Simulation summary

LaPtSi (space group I41md) by MACE-MPA-0 (machine-learned potential) => volume of the unit cell 271.4 Å³, number of formula units Z 4, volume per atom 22.62 Å³
LiNi4CuSi2 (space group P4/mmm) by r2SCAN => conventional cell volume (Z = 1) 84.24 Å³, volume per atom 10.53 Å³
B2 BeNi by AM05 => volume of the conventional unit cell (2 atoms) 17.25 Å³, volume per atom 8.624 Å³
Sc₂Zr₃C₄ (space group C2/m, no. 12) by r2SCAN => unit cell volume (Z = 2) 262.4 Å³, volume per atom 14.58 Å³
SrCuSi (space group P4/nmm, no. 129) by LDA => cell volume V 122.0 Å³, number of atoms in the cell 6
BaCoSi₂ (space group Pmmn, no. 59) by r2SCAN+rVV10 => unit cell volume (8 atoms) 159.9 Å³
SiO₂ (space group I4₁/amd, no. 141) by HSE06 => unit cell volume (Z = 4) 102.0 Å³
HgS (space group P4₂/mnm, no. 136) by HSE06 => cell volume 218.0 Å³, number of formula units Z 4